First-principles data

Task: estimate the MACE-MPA-0 (machine-learned potential) result for stannite-type Cu2HgGeS4.
Answer: lowest optical phonon at the zone centre (negative if imaginary) 41.60 cm⁻¹

Q: What does r²SCAN with spin–orbit coupling give for CeTh2O6 [P-3m1, no. 164]?
A: The valence spin splitting is 0.00 meV, the valence spin splitting coefficient α is 0.00 eV Å, the conduction spin splitting is 0.00 meV and the conduction spin splitting coefficient α is 0.00 eV Å.

Q: What does r²SCAN give for Ta2Te [P4/nmm, no. 129]?
A: The resistivity rise at 300 K is 0.35 % per K, the resistivity at 77 K is 46 μΩ cm, the resistivity of 8nm wire along best of three axes at 300 K is 200 μΩ cm, the current weighted mean free path at 300 K is 2.1 nm, the Drude lifetime at 300 K is 4.3 fs and the electronic thermal conductivity by Wiedemann Franz at 300 K is 3.2 W/(m K).

Task: estimate the r²SCAN+rVV10, against HSE06's band edges result for interstitial H in PN5S3F2 [R3m].
Answer: defect's deepest level, from the nearer band edge 1.73 eV, defect's donor level, below the conduction-band bottom 1.73 eV, defect's acceptor level, above the valence-band top 3.12 eV and formation energy of interstitial H⁺ at the valence-band top -1.43 eV